Simulation summary

a-Sr₂Tb₂O₅ on top of GaN was studied in dielectric-dependent PBE0 (remark: a learned potential made the glass; 4f levels left out), where its calculated band-gap energy of the gate insulator equals 4.953 eV.

Within dielectric-dependent PBE0, a-Ga₀.₇Ti₀.₃O₁.₆₅ on top of Ge (remark: a learned potential made the glass; this method failed its lab check) is found to have a calculated band-gap energy of the gate insulator of 5.225 eV.

Within dielectric-dependent PBE0, amorphous Ta0.7Er0.3O2.2 on 4H-SiC (remark: a learned potential made the glass; 4f levels left out) is found to have a calculated band-gap energy of the gate insulator of 5.594 eV.

amorphous Tm2O3 on InP was studied in dielectric-dependent PBE0 (remark: a learned potential made the glass; this method failed its lab check; 4f levels left out), where its calculated band-gap energy of the gate insulator equals 5.656 eV.